Computed values

barium monoferrite (BaFe$_2$S$_4$) by r2SCANh => r2SCANh band gap 2.17 eV, difference between the direct and fundamental band gaps (r2SCANh) 0.24 eV